Computed values

When chalcopyrite-type zinc germanium phosphide is calculated with HSE06 (remark: the highest of several in any direction), the LO(Γ) frequency is 411 cm⁻¹.